Computed values

r2SCAN on a learned potential's paths run on orthorhombic SrCu2O3 (Cmmm, #65), V_{O} migration, ion charge: -2, path: the easiest that leads in all three directions finished: migration energy for three-dimensional diffusion = 1.90 eV
r2SCAN on a learned potential's paths run on orthorhombic Ba3AlGe2 (Pnma, #62), Ba diffusing interstitially, path: the easiest that leads in all three directions finished: migration energy for three-dimensional diffusion = 1.05 eV
r2SCAN on a learned potential's paths run on tetragonal MoB (I4_1/amd, #141), V_{B} migration, path: the easiest that leads in all three directions finished: migration energy for three-dimensional diffusion = 4.66 eV